DFT results

HSE06 predicts that O-site S (S_O) in magnesium oxide (MgO) (remark: further charges may be stable) has a zero-phonon line energy E_ZPL for capture of an electron by the defect with charge +1 of 5.89 eV, a Franck–Condon shift for electron capture at charge +1 of 0.95 eV, an average phonon energy for electron capture in charge state +1 of 73 meV, a lower limit of the Huang-Rhys parameter for electron capture at q = +1 of 13.1, a classical barrier for electron capture by multiphonon emission at a center of charge +1 of 6.42 eV and a free-to-bound emission peak (radiative electron capture, initial q = +1) of 4.94 eV. r2SCAN+rVV10 predicts that BiSb2Sc3 (space group C2/c) has an abs. cross section per particle volume (small sphere in water, 400–700 nm) of 12 μm²/μm³ and an abs. cross section per particle volume (small sphere in water, 700–1350 nm) of 4.2 μm²/μm³. r2SCAN gives Cu2FePd3 (space group P4/mmm) a real dielectric function ε1(633 nm) of -12 and an imaginary part of the dielectric constant at a wavelength of 633 nm of 24. r2SCAN gives Al5HfMn (space group P4/mmm) a largest sphere-integrated spin magnetic moment of 2.33 μ_B. r2SCAN predicts that V6PtSn (space group Pm-3) has an imaginary part of the dielectric constant due to interband transitions at 0.5 eV of 87, an imaginary part of the dielectric constant due to interband transitions at 0.75 eV of 52, an imaginary part of the dielectric constant due to interband transitions at 1 eV of 46, an imaginary part of the dielectric constant due to interband transitions at 1.25 eV of 48, an imaginary part of the dielectric constant due to interband transitions at 1.5 eV of 46 and an imaginary part of the dielectric constant due to interband transitions at 2 eV of 32. r2SCAN+U predicts that CaNi2O4 (space group Cmcm) has an ωp of 1.70 eV, an rms band velocity at the Fermi level of 2.66 ×10⁵ m/s, a product of resistivity and mean free path of 48.8 ×10⁻¹⁶ Ω m², a minimum plasma frequency of 1.05 eV, a maximum Drude plasma frequency of 2.32 eV and an electrical resistivity times electron mean free path (ρ·λ) for transport along the best axis of 27.3 ×10⁻¹⁶ Ω m². r2SCAN+rVV10 shifted to the HSE06 gap gives I6Tl3Y (space group C2) a refractive index extrapolated to infinite wavelength of 2.20, a high-frequency relative permittivity of 4.84, a n at 589 nm of 2.33, an optical birefringence (λ → ∞) of 0.098, a birefringence Δn at 589 nm of 0.127 and an Abbe's number of 12. r2SCAN predicts that Hf-site As (As_Hf) in amorphous Al25Hf12.5O62.5 (site average, Fermi energy at the valence band edge, referenced to orthorhombic black As and hexagonal close-packed Hf) (remark: the same calculation in HSE06 failed its lab check; a learned potential made the glass) has a formation energy of the +1 charge state of 6.74 eV, a formation energy of the 0 charge state of 8.79 eV and a formation energy of the -1 charge state of 10.16 eV. r2SCAN+rVV10 gives GaInSe2Te2Zn (space group C2) a C46 of 0.5 GPa. r2SCAN with HSE06 band edges predicts that Ba-site Pm (Pm_Ba) in barium dititanate (BaTi2O5) (space group Pnma) (remark: further charges may be stable; 4f levels left out) has an ε(+1/0) − Ev of 3.98 eV and an Ec − ε(+1/0) of 0.55 eV. r2SCAN+rVV10 predicts that Ba2BiCa2OSb (space group I4mm) has a ΔE(VB1–VB2) of 0.00 eV. r2SCAN gives MgAs2O6 (space group P63/mcm) an effective mass of electrons of 0.40 m_e. r2SCAN+rVV10 gives HfNbSe4 (space group C2/m) a real dielectric function ε1(633 nm) of 2.2 and an imaginary part of the dielectric constant at a wavelength of 633 nm of 7.9. r2SCAN gives GeIrTb (space group Pnma) an E_form of -1.02 eV/atom. r2SCAN+rVV10 gives RbLuCdTe3 (space group Cmcm) a Vzz(Rb) of 0.66 ×10²¹ V/m², a (Vxx − Vyy)/Vzz at the Rb site of 0.96, a modulus of the rubidium nuclear quadrupole coupling e²Qq/h of 2.13 MHz, a Rb NQR frequency ν_NQR (highest line) of 1.22 MHz, a Vzz(Lu) of 10.5 ×10²¹ V/m² and a (Vxx − Vyy)/Vzz at the Lu site of 0.10. r2SCAN gives Hf substituting for La (site 2 of 2) in CaLa2ZrO6 (space group R3) (1 in 6) a net magnetic moment of the simulation cell (spin only) of 1 μ_B and a largest local magnetic moment (spin contribution) of 0.347 μ_B. BEEF-vdW gives Cs2PbCl2At2 (space group I4/mmm) (at 6 GPa) a lowest Γ-point phonon frequency excluding acoustic modes (imaginary reported as negative) of 20.81 cm⁻¹. r2SCAN+rVV10 gives triniobium octachloride (Nb3Cl8) (space group P-3m1) a Bader volume averaged over Nb sites of 13.2 Å³ and a Bader volume averaged over Cl sites of 25.2 Å³. Tersoff (force field) predicts that beta-cristobalite silica (space group I-42d) ((100) biaxial strain, ε = +3%) has an E(ε) − E(0) of 12.84 meV atom⁻¹ and a mean in-plane stress σ∥ (positive = tensile) of 4.263 GPa. r2SCAN gives CaZn2Ge2 (space group C2/m) an average Ca Bader charge of 1.42 e, an average Zn Bader charge of 0.11 e and an average Ge Bader charge of -0.82 e. r2SCAN+rVV10 gives Ag2BiGeTe4 (space group I-42m) an abs. cross section per particle volume (small sphere in water, 400–700 nm) of 9.8 μm²/μm³ and an abs. cross section per particle volume (small sphere in water, 700–1350 nm) of 5.0 μm²/μm³. r2SCAN+rVV10 predicts that cubic PbS(100) covered by hexagonal Ti(10-10) has a shortest distance across the interface of 2.35 angstrom. HSE06 predicts that Pb7S4Se3 (space group Cm) has a theoretical largest spacing between adjacent energy levels near the Fermi level of 0.807 eV and a theoretical energy gap between occupied and unoccupied states of 0.807 eV. HSE06 gives MgS3Te2Zn4 (space group R3m) an effective mass of electrons of 0.19 m_e. N12 gives CuNi3Sn2 (space group P6/mmm) a DOS near EF (about ±0.2 eV) of 0.507 states/eV per atom. r2SCAN predicts that LiMo2Se6V (space group P63/mcm) (temperature: 300) has a phonon thermal conductivity along the c axis at room temperature from r2SCAN Boltzmann transport calculations of 0.65 W m-1 K-1. r2SCAN gives an isolated Sn solute atom in BaIn4 (space group I4/mmm) (remark: it replaces In; with a chemical potential of -0.3 eV for the replaced atom) a heat of solution ΔH_sol from the pure element of -0.11 eV. r2SCAN predicts that IrMo (space group Pmma) (keeping the NbIr lattice) has a mean nearest-neighbour distance of 2.788 angstrom and an avg. NN distance at the Mo site (12 neighbors) of 2.821 angstrom. HSE06 + spin-orbit coupling gives an InGaAs (In fraction 0.5)/In0.8125Ga0.1875As0.5P0.5 heterostructure, coherently strained to (001)-oriented InP a band offset CBM(In0.8125Ga0.1875As0.5P0.5) − CBM(In0.5Ga0.5As) of 0.106 eV, a band offset VBM(In0.5Ga0.5As) − VBM(In0.8125Ga0.1875As0.5P0.5) of 0.180 eV, a theoretical bandgap of In0.5Ga0.5As of 0.652 eV and a theoretical bandgap of In0.8125Ga0.1875As0.5P0.5 of 0.938 eV. r2SCAN gives Mg3MoN3 (space group Cmcm) a me* along c of 0.038 m_e, an effective mass of electrons along the crystallographic a axis of 1.4 m_e and a me* along b of 1.7 m_e. AMSET (on r2SCAN's bands) gives BaGeO6Te (space group P312) (wavelength: 355, thickness: 2000, diameter: 50, bias: 3, gap: HSE06, bands: semilocal) a μn (photodiode) of 25.2 cm² V⁻¹ s⁻¹ and a hole drift mobility in the photodiode of 1.6 cm² V⁻¹ s⁻¹. r2SCAN gives Hf3O8Zr (space group P2/m) (remark: doubtful) an effective mass of electrons of 0.98 m_e.